InAgZn [P-6m2] was studied in vdW-DF3-opt2, where its theoretical E_gap equals 0.00 eV.
Electron self-trapping in Ga2Ag2Se3S [C2] was studied in r2SCAN (remark: no self-trapped carrier was found), where its self-trapping energy equals 0.00 eV.
Within HSE06, SrBiO3 [P21/c] is found to have a theoretical E_gap of 1.39 eV.
Within r2SCAN+rVV10, P-31m BaSb2O6(11-20) on P-4m2 AlInAs2(001) [zincblende (100)] is found to have a W_sep of 0.77 J/m2, a shortest distance across the interface of 2.13 angstrom and an interface dipole potential of 0.08 eV.
Mo2V2O11 [P21/m] was studied in r2SCAN, where its density equals 3.88 g cm⁻³ and its cohesive energy equals 5.69 eV/atom.
CaMnO3 (calcium manganite) [R-3] was studied in r2SCAN+U shifted to the HSE06 gap, where its no(589 nm) equals 2.35 and its RI at 589 nm (along c) equals 2.18.
VIrO5 [Pnma] (double counting: following, bands: r2scan, kelvin: 600, wavelength: 633) was studied in r2SCAN+DMFT at 600 K with no U on the anions, paramagnetic, from the conductivity under 0.5 eV, where its plasma energy ħω_p from σ1(ω) below 0.5 eV in dynamical mean-field theory equals 2.66 eV.
Within HSE06, LiSe [Cmce] (remark: doubtful) is found to have a hole conductivity effective mass (directional harmonic mean) of 0.571 mₑ.
amorphous Ge25Te40Se35 was studied in r2SCAN+rVV10 (remark: a learned potential made the glass), where its density equals 4.87 g cm⁻³.
Within r2SCAN, Ga2YLa2 [P4/mbm] is found to have a reflectance trough wavelength of 600 nm and a dip reflectivity R_dip of 44 %.
Within r2SCAN+rVV10, ZnCd2Se2S [Cmc21] is found to have an E_f of -0.79 eV/atom.
Within r2SCAN+U, SnMn2CaO6 [R3] is found to have a linear strain along a (%) per 1% increase in volume of 0.22 and a relative change in cell parameter c (%) for a relative volume change of 1% of 0.56.
a (010)-oriented TiK2F5 surface [Pnma] (terminated by half a layer of K2F over F) was studied in r2SCAN+U, where its Ti magnetic moment (topmost sites, within atomic spheres) equals 0.70 μ_B.
Within SevenNet-0 (machine-learned potential), TiPbLa2O6 [R3] is found to have an elastic stiffness c44 of 32.25 GPa, a Poisson's ratio (Voigt–Reuss–Hill average) of 0.343, a longitudinal wave velocity of the polycrystalline aggregate of 4.433 km s⁻¹, an aggregate shear-wave velocity VS of 2.167 km s⁻¹ and a ΘD (elastic) of 287.1 K.
Within r2SCAN, Ti4Nd2Ba6O17 [P63/mmc] (remark: has imaginary modes) is found to have an electronic dielectric constant of 4.16, a n of 2.04, a birefringence Δn of 0.050, an electronic zero-frequency reflectivity R(0) of 0.117, an electronic dipole polarizability of 57.8 Å³ per formula unit and a highest infrared-active longitudinal optical mode frequency of 891 1/cm.
C on O's site in CaSe2O5 [Pbca] (site 8c at 0.21 0.21 0.01) was studied in HSE06 (remark: further charges may be stable), where its ε(4+/2+) − Ev equals 1.13 eV, its Ec − ε(4+/2+) equals 3.78 eV, its ε(2+/+) − Ev equals 1.60 eV, its Ec − ε(2+/+) equals 3.30 eV, its ε(+/0) − Ev equals 1.85 eV and its Ec − ε(+/0) equals 3.05 eV.
Ta4Zr4SiGe3 [Amm2] was studied in HSE06, where its electronic density of states near the Fermi level (within about 0.4 eV) equals 0.388 states/eV per atom.
BiGaNi2Ti2 [I-42d] was studied in HSE06, where its theoretical lowest direct bandgap equals 0.59 eV, its theoretical Eg (with SOC) equals 0.59 eV and its theoretical SOC-corrected minimum direct gap equals 0.59 eV.
Within SevenNet-0+D3(BJ) (machine-learned potential), CdK2GeS4 [I-4] is found to have an elastic stiffness c11 of 54.55 GPa, an elastic stiffness c12 of 23.01 GPa, an elastic stiffness c13 of 19.45 GPa, an elastic stiffness c33 of 24.62 GPa and an elastic stiffness c44 of 8.58 GPa.
Ca2Au2GaAl3 [Cm] was studied in r2SCAN, where its average partial charge on calcium by Bader partitioning equals 1.36 e, its average partial charge on gold by Bader partitioning equals -2.65 e, its average partial charge on gallium by Bader partitioning equals -0.32 e and its average partial charge on aluminum by Bader partitioning equals 0.97 e.
Within HSE06, Lu2LaO3N [Pnma] is found to have a theoretical lowest direct bandgap of 2.61 eV and a theoretical Eg (with SOC) of 2.61 eV.
Within PET-OMat-S (machine-learned potential), Co2CuAl3 [P4/mmm] (+1.5% biaxial strain in the (100) plane) is found to have a ΔE vs. the undeformed cell of 3.751 meV/atom and an average in-plane stress (σxx + σyy)/2 (tensile > 0) of 3.314 GPa.
Zn2HgMgTe3Se [Cm] was studied in HSE06, where its volume per atom equals 30.0 Å³/atom.
Within PBEsol, InTlF6 [R-3] (lattice parameters set to BiInF6 values) (remark: doubtful: two programs disagree under PBEsol) is found to have a Poisson's ratio (Voigt–Reuss–Hill average) of 0.013 and a longitudinal wave velocity of the polycrystalline aggregate of 2.616 km s⁻¹.
Al3Au5Sr2 [Ibam] was studied in r2SCAN, where its ρλ along the worst axis equals 23.8 ×10⁻¹⁶ Ω m².
Within vdW-DF-cx, BaSiF6 (barium hexafluorosilicate) [Fm-3m] is found to have a conduction-band effective mass of 0.49 mₑ.
Within r2SCAN, HfLa2O5 [Pnma] is found to have a volume per atom of 15.5 Å³/atom.
Within r2SCAN, PdNi3Ti2HfAs4 [Pm] is found to have a n(Hf 5d) per atom summed over filled states of 3.1, a barycentre of the filled part of the Hf 5d band referenced to the Fermi energy of -3.36 eV, a n(Ti 3d) per atom summed over filled states of 3.0, a barycentre of the filled part of the Ti 3d band referenced to the Fermi energy of -2.37 eV, a n(Ni 3d) per atom summed over filled states of 8.9 and a barycentre of the filled part of the Ni 3d band referenced to the Fermi energy of -2.30 eV.
Ti2WTa3C6 [P-1] was studied in PBEsol, where its electronic density of states near the Fermi level (within about 0.4 eV) equals 0.333 states/eV per atom.
Within r2SCAN, CuTlCl2F [I4/mcm] is found to have a me* (DOS) of 8.5 mₑ, a conduction band effective density of states Nc at 300 K of 6.2e+20 cm^-3, a gap to the next-higher conduction band in the same spin channel of 0.00 eV, a hole eff. mass of 0.58 mₑ, a hole density-of-states effective mass of 0.56 mₑ and an effective density of states for holes at T = 300 K of 1.1e+19 cm^-3.
Within r2SCAN+rVV10, the (10-1) surface of NaY(SO4)2 (sodium yttrium sulfate) [C2/m] (remark: about 1.5 eV less on a face of like energy) is found to have a surface EA (semi-local DFT) of 2.21 eV and an E_vac − E_VBM (semilocal DFT) of 7.97 eV.
Within r2SCAN, SnCdLaH [P4/nmm] is found to have an average partial charge on lanthanum by Bader partitioning of 1.57 e, an average partial charge on cadmium by Bader partitioning of -0.04 e, an average partial charge on tin by Bader partitioning of -0.86 e and an average partial charge on hydrogen by Bader partitioning of -0.67 e.